{"compound": "CoCrF6", "space_group": "P-1", "system": "start: r²SCAN", "method": "G0W0 from r2SCAN", "splitting of the conduction edge between the spins by G0W0 from r2SCAN [eV]": 3.35, "splitting of the valence edge between the spins by G0W0 from r2SCAN [eV]": 1.70}
{"compound": "tetragonal MnO4V2", "space_group": "I41/a", "system": "start: r²SCAN", "method": "G0W0 from r2SCAN", "splitting of the conduction edge between the spins by G0W0 from r2SCAN [eV]": 0.26, "splitting of the valence edge between the spins by G0W0 from r2SCAN [eV]": 1.44}